Simulation summary

Compound; Symmetry; Case; Theory; Remark; Result
HgMg₂Se₃; Cc, #9; -; DFT-r2SCAN; -; "density 4.95 g cm⁻³; decomposition energy (negative if stable) 14 meV atom⁻¹; cohesive energy of the solid 2.97 eV/atom"
B₆BaF₂O₂₄Si₃Y₆; P3m1, #156; -; DFT-r2SCAN; -; "root-mean-square displacement of barium along the c axis at 298 K 0.086 angstrom; rms thermal displacement of Ba atoms normal to the c axis at 298 K 0.079 angstrom; root-mean-square displacement of yttrium along the c axis at 298 K 0.067 angstrom; rms thermal displacement of Y atoms normal to the c axis at 298 K 0.061 angstrom; root-mean-square displacement of silicon along the c axis at 298 K 0.063 angstrom; rms thermal displacement of Si atoms normal to the c axis at 298 K 0.061 angstrom"
Hf₃Sb₃Ti₂; P6₃/mcm, #193; -; DFT-r2SCAN; -; D(E_F) with spin-orbit interaction 0.79 per eV per atom
ordered ZnTe₀.₂₅Se₀.₇₅; P4̄3m, #215; (1 0 0) surface, terminated by a half-occupied layer of Zn, with 2 Se beneath, from the bulk band edges; r2SCAN+rVV10; -; E_vac − E_CBM 3.95 eV
Co₂MgO₈V₂; Pm, #6; -; DFT-HSE06; -; calculated E_g 3.61 eV
Ni15Ti4O24; P-3m1; -; r2SCAN+U; -; E_form -1.79 eV/atom
BaAg4In6; P-6m2; -; DFT-r2SCAN; -; "nearest-neighbour bond length d(Ag–In) 2.83 angstrom; nearest-neighbour bond length d(Ba–In) 3.65 angstrom"
Cs4Ca3InBr12; Im-3m; -; r2SCAN+rVV10; -; "convex hull distance ΔE_hull 42 meV atom⁻¹; cohesive energy of the solid 3.52 eV/atom; density 3.94 g cm⁻³"
YPt3Cu2; P6/mmm; -; DFT-r2SCAN; -; "plasma frequency ω_p 4.45 eV; root-mean-square Fermi velocity 5.08 ×10⁵ m/s; interconnect figure of merit ρλ 13.4 ×10⁻¹⁶ Ω m²; lowest Drude plasma frequency 4.12 eV; largest principal plasma frequency 5.04 eV; ρ_0λ along the best axis 11.4 ×10⁻¹⁶ Ω m²"
BaFeLa₂S₅; I4/mcm, #140; FM state; revM06; -; largest atomic spin magnetic moment 3.525 μ_B
BaIn₂Te₄; P4/nbm, #125; 600 K; r2SCAN+rVV10; -; "lattice thermal conductivity along the a axis within a single 100 nm grain 0.52 W/m·K; κ_L along b in a single 100 nm grain 0.52 W/m·K; lattice contribution to the thermal conductivity along c within one grain of size 100 nm 0.85 W/m·K"
Ga₂Mg₇Pd₂; C2/m, #12; -; DFT-r2SCAN; -; "reflectivity (450 nm) 72 %; reflectivity (550 nm) 71 %; reflectivity (633 nm) 71 %; reflectivity (650 nm) 71 %"
Ag₂BaMg₅; Immm, #71; -; DFT-r2SCAN; -; "reflectivity (450 nm) 69 %; reflectivity (550 nm) 73 %; reflectivity (633 nm) 75 %; reflectivity (650 nm) 75 %"
Co₂NiTi₃; P4/mmm, #123; -; DFT-r2SCAN; -; "Ni quadrupolar coupling constant C_Q (absolute value) 1.62 MHz; highest-frequency Ni NQR line 0.809 MHz"
ordered GeSe₀.₅S₀.₅; Pmc2₁, #26; -; DFT-r2SCAN; signs depend on the cell's orientation; "second harmonic generation (SHG) coefficient d33 52.3 pm/V; second harmonic generation (SHG) coefficient d31 -7.04 pm/V; second harmonic generation (SHG) coefficient d32 -3.50 pm/V"
CrBON; Pmc21; -; DFT-r2SCAN; -; "mean onsite force constant of the chromium atoms 262 N/m; mean onsite force constant of the boron atoms 366 N/m; mean onsite force constant of the oxygen atoms 257 N/m; mean onsite force constant of the nitrogen atoms 446 N/m"
IrO₆PdSr₂; C2/m, #12; 600 K; DFT-r2SCAN; -; "50% quantile of the κ_L-weighted phonon frequency distribution 52 cm^-1; 90% quantile of the κ_L-weighted phonon frequency distribution 153 cm^-1"
klebelsbergite (H₂O₁₀SSb₄); -; H vacancy, Wyckoff 4a, (x, y, z) = (0.14, -0.02, 0.11), μ_i fixed by the compound's decomposition products; r2SCAN with HSE06 band edges; further charges may be stable; "formation energy E_f of the defect with charge +1 for a Fermi level at the top of the valence band 0.12 eV; formation energy E_f of the defect with charge 0 for a Fermi level at the top of the valence band 1.69 eV; formation energy E_f of the defect with charge -1 for a Fermi level at the top of the valence band 2.62 eV"
AgAs₃Sn₂; Cc, #9; -; HSE06 + spin-orbit coupling; -; "intrinsic conductivity normalised by the relaxation time τ at 300 K 0.58 ×10¹⁸ per Ω m s; intrinsic conductivity normalised by the relaxation time τ at 600 K 2.1 ×10¹⁸ per Ω m s; intrinsic conductivity normalised by the relaxation time τ at 900 K 4.3 ×10¹⁸ per Ω m s"
cubic Au(110)/cubic SrF₂(110); -; -; r2SCAN+rVV10; -; "minimum atom–atom distance between film and substrate 2.58 angstrom; interface dipole barrier 1.59 eV"
LaMg6Ag; R-3m; -; DFT-r2SCAN; -; mean atomic volume 24.2 Å³ per atom
Ca₃Hf₄O₁₂Sr; Pm, #6; Nb-for-Hf substitution, direct coordinates 0.49 0.25 0.96, Wyckoff symbol 2c; DFT-HSE06; -; "ε(+1/0) − E_v 4.28 eV; E_c − ε(+1/0) 1.79 eV; ε(0/-1) − E_v 4.89 eV; E_c − ε(0/-1) 1.18 eV; ε(-1/-2) − E_v 5.61 eV; E_c − ε(-1/-2) 0.46 eV"
Fe₄InIr₂Si; P4̄m2, #115; -; DFT-r2SCAN; -; "iron 3d occupation number per atom 6.7; mean energy of the filled iron 3d states measured from the Fermi level -2.83 eV; iridium 5d occupation number per atom 8.2; mean energy of the filled iridium 5d states measured from the Fermi level -3.54 eV; indium 5s occupation number per atom 1.2; mean energy of the filled indium 5s states measured from the Fermi level -7.32 eV"
La2Au3ZnAl4; P-4m2; -; DFT-r2SCAN; -; E_form -0.77 eV/atom